At the r2SCAN level, Au$_2$Co$_3$Cu$_2$Sc$_2$ (Fmm2) (remark: doubtful: the cell and its end members may not have kept one structure) shows a mixing energy relative to Sc$_2$Co$_3$Cu$_4$ and Sc$_2$Co$_3$Au$_4$ in the Fmmm structure of -39.83 meV per atom.